{"formula": "S1 Sb1 Sc2", "sg": "R-3m", "xc": "r2SCAN", "C13 [GPa]": 61.12, "C33 [GPa]": 144.4, "C44 [GPa]": 70.25, "Poisson's ratio (Voigt–Reuss–Hill average)": 0.238, "polycrystalline longitudinal sound velocity [km s⁻¹]": 5.698, "vt (polycrystal) [km s⁻¹]": 3.343}
{"formula": "Ca1 La2 Zn1", "sg": "P4mm", "xc": "PBEsol", "C13 [GPa]": 18.36, "C33 [GPa]": 43.61, "C44 [GPa]": 25.37, "direction-averaged ωp [eV]": 3.742, "unscreened plasma energy in the basal plane [eV]": 3.892, "Drude plasma frequency for light polarized along c [eV]": 3.422}
{"formula": "Cu2 Ni1 Sr1", "sg": "R3m", "xc": "HSE06", "C13 [GPa]": 19.17, "C33 [GPa]": 93.09, "C44 [GPa]": 11.33, "Poisson's ratio (Voigt–Reuss–Hill average)": 0.313, "polycrystalline longitudinal sound velocity [km s⁻¹]": 3.966, "vt (polycrystal) [km s⁻¹]": 2.071}
{"formula": "C5 Si4 V1", "sg": "P3m1", "xc": "PBEsol", "C13 [GPa]": 79.90, "C33 [GPa]": 464.4, "C44 [GPa]": 86.41, "maximum site-projected spin moment [Bohr magnetons]": 0.309, "Poisson's ratio (Voigt–Reuss–Hill average)": 0.244, "polycrystalline longitudinal sound velocity [km s⁻¹]": 10.55}
{"formula": "Al1 Ga1 La1 Pd1", "sg": "R3m", "xc": "PBEsol", "C13 [GPa]": 50.52, "C33 [GPa]": 110.3, "C44 [GPa]": 44.05, "direction-averaged ωp [eV]": 4.064, "unscreened plasma energy in the basal plane [eV]": 4.658, "Drude plasma frequency for light polarized along c [eV]": 2.480}
{"formula": "Fe4 Mn1 V5", "sg": "P4/mmm", "xc": "r2SCAN", "remark": "doubtful", "C13 [GPa]": 44.46, "C33 [GPa]": 249.3, "C44 [GPa]": 101.0, "maximum site-projected spin moment [Bohr magnetons]": 2.984, "M_orb for the most magnetic atomic species [Bohr magnetons]": 0.044, "Poisson's ratio (Voigt–Reuss–Hill average)": 0.155}
{"formula": "Cu1 Ir2 Nb1", "sg": "P4/mmm", "xc": "PBEsol", "C13 [GPa]": 228.8, "C33 [GPa]": 409.2, "C44 [GPa]": 143.1, "Poisson's ratio (Voigt–Reuss–Hill average)": 0.307, "polycrystalline longitudinal sound velocity [km s⁻¹]": 5.320, "vt (polycrystal) [km s⁻¹]": 2.808}
{"formula": "TiRu2Ni", "sg": "P4/mmm", "xc": "BEEF-vdW", "C13 [GPa]": 188.8, "C33 [GPa]": 273.2, "C44 [GPa]": 145.1, "Poisson's ratio (Voigt–Reuss–Hill average)": 0.304, "polycrystalline longitudinal sound velocity [km s⁻¹]": 6.111, "vt (polycrystal) [km s⁻¹]": 3.240}
{"formula": "Br6 Cd1 Sn1", "sg": "R-3", "xc": "PBEsol", "C13 [GPa]": 17.98, "C33 [GPa]": 48.85, "C44 [GPa]": 14.37, "Poisson's ratio (Voigt–Reuss–Hill average)": 0.276, "polycrystalline longitudinal sound velocity [km s⁻¹]": 2.758, "vt (polycrystal) [km s⁻¹]": 1.534}
{"formula": "FeIr4Cd3", "sg": "P4/mmm", "xc": "PBEsol", "C13 [GPa]": 194.3, "C33 [GPa]": 224.5, "C44 [GPa]": 112.6, "maximum site-projected spin moment [Bohr magnetons]": 3.110, "Poisson's ratio (Voigt–Reuss–Hill average)": 0.372, "polycrystalline longitudinal sound velocity [km s⁻¹]": 4.241}
{"formula": "BaSrBiI", "sg": "R3m", "xc": "optB88-vdW", "C13 [GPa]": 15.21, "C33 [GPa]": 30.03, "C44 [GPa]": 15.01, "Poisson's ratio (Voigt–Reuss–Hill average)": 0.256, "polycrystalline longitudinal sound velocity [km s⁻¹]": 2.766, "vt (polycrystal) [km s⁻¹]": 1.585}
{"formula": "Ag3 Mn1 S4", "sg": "I-42m", "xc": "PBEsol", "C13 [GPa]": 66.13, "C33 [GPa]": 75.42, "C44 [GPa]": 12.66, "maximum site-projected spin moment [Bohr magnetons]": 1.891, "Poisson's ratio (Voigt–Reuss–Hill average)": 0.428, "polycrystalline longitudinal sound velocity [km s⁻¹]": 4.120}
{"formula": "Cl1 H1 Rb2", "sg": "P4/mmm", "xc": "rVV10", "C13 [GPa]": 4.64, "C33 [GPa]": 41.97, "C44 [GPa]": 5.19, "Poisson's ratio (Voigt–Reuss–Hill average)": 0.277, "polycrystalline longitudinal sound velocity [km s⁻¹]": 3.293, "vt (polycrystal) [km s⁻¹]": 1.830}
{"formula": "Mg1 P2 Rb4", "sg": "R-3m", "xc": "PBEsol", "C13 [GPa]": 7.23, "C33 [GPa]": 34.51, "C44 [GPa]": 4.64, "Poisson's ratio (Voigt–Reuss–Hill average)": 0.303, "polycrystalline longitudinal sound velocity [km s⁻¹]": 3.064, "vt (polycrystal) [km s⁻¹]": 1.628}
{"formula": "Cu1 Pt2 Zn1", "sg": "P4/mmm", "xc": "HSE06", "C13 [GPa]": 168.5, "C33 [GPa]": 209.0, "C44 [GPa]": 90.19, "Poisson's ratio (Voigt–Reuss–Hill average)": 0.345, "polycrystalline longitudinal sound velocity [km s⁻¹]": 4.249, "vt (polycrystal) [km s⁻¹]": 2.065}
{"formula": "Ru2 Si1 Ta1", "sg": "P4/mmm", "xc": "PBEsol", "C13 [GPa]": 220.3, "C33 [GPa]": 397.6, "C44 [GPa]": 116.6, "Poisson's ratio (Voigt–Reuss–Hill average)": 0.323, "polycrystalline longitudinal sound velocity [km s⁻¹]": 5.898, "vt (polycrystal) [km s⁻¹]": 3.015}